Calculated properties

DFT (r2SCAN) run on Fe(IO3)3 (P63), at 600 K finished: frequency below which phonons contribute 50% of κ_L in 100 nm grains = 35 cm⁻¹, frequency below which phonons contribute 90% of κ_L in 100 nm grains = 157 cm⁻¹
r2SCAN+rVV10 run on BeTe2Zn (Cm), 300 K finished: frequency below which phonons contribute 50% of κ_L in 100 nm grains = 65 cm⁻¹, frequency below which phonons contribute 90% of κ_L in 100 nm grains = 112 cm⁻¹